Simulation summary

According to r²SCAN, against HSE06's band edges, iron at an interstitial site (Fe(i)) in pyrochlore O7Sc2Si2 has a defect's donor level, below the conduction-band bottom of 1.00 eV and a defect's deepest level, from the nearer band edge of 2.54 eV.

According to r²SCAN, against HSE06's band edges, hydrogen at an interstitial site (H(i)) in Li3N3Tc in P21/c has a defect's donor level, below the conduction-band bottom of 0.92 eV and a defect's deepest level, from the nearer band edge of 0.92 eV.